First-principles data

Compound; Symmetry; Functional; Result
Al4CuIr2; R-3m, rhombohedral; HSE06 hybrid DFT; "volume of the unit cell (hexagonal axes, Z = 3) 306.3 Å³; volume per atom 14.59 Å³"
CsCl-type AlRh; -; DFT (PBE); "volume of the unit cell 27.23 Å³; number of formula units Z 1"
Nb3WTi2C6; P-3m1; PET-OMAD-S (machine-learned potential); volume of the unit cell (Z = 1) 126.3 Å³
Li2BeF4; R-3; DFT (PBEsol); "volume of the unit cell (hexagonal axes) 1377 Å³; number of atoms in the cell 126"
Re3S2Se2Te2; P3m1, trigonal; rev-vdW-DF2; volume of the unit cell (Z = 1) 192.4 Å³
C15 Co2Nb; -; revPBE+D3; volume of the unit cell (24 atoms) 291.4 Å³
HMgNi3; Pm-3m, cubic; r2SCAN meta-GGA; "volume of the unit cell 48.65 Å³; number of atoms in the cell 5"
Pb4Ni4O13; F-43m; r2SCAN meta-GGA; volume of the unit cell (84 atoms) 948.4 Å³